{"formula": "FeAl", "sg": "Pnma", "xc": "WC", "net magnetization [Bohr magnetons per atom]": 0.95}
{"formula": "NaVSe2", "sg": "R-3m", "xc": "r²SCAN", "net magnetization [Bohr magnetons per atom]": 0.50}
{"formula": "K2ZnSnTe4", "sg": "I-42m, No. 121", "xc": "r²SCAN", "net magnetization [Bohr magnetons per atom]": 0.00}
{"formula": "V8O15", "sg": "P-1", "case": "+2.25% uniaxial strain along [010], other dimensions held", "xc": "r2SCAN+D3(BJ)", "net magnetization [Bohr magnetons per atom]": 0.43}
{"formula": "Cs3RbRe2O8", "sg": "C2/m, No. 12", "xc": "r²SCAN", "net magnetization [Bohr magnetons per atom]": 0.00}
{"formula": "MnCo8(001) surface", "sg": "I4/mmm, No. 139", "case": "6.9 Å thick", "xc": "r²SCAN", "net magnetization [Bohr magnetons per atom]": 2.09}
{"formula": "RbPd4S2", "sg": "Cmmm, No. 65", "xc": "r²SCAN", "remark": "the magnetic order is undecided", "net magnetization [Bohr magnetons per atom]": 0.04}
{"formula": "Y2CrN", "sg": "R-3m, No. 166", "case": "under biaxial strain of +3% in the (0001) plane", "xc": "HSE12s", "net magnetization [Bohr magnetons per atom]": 0.83}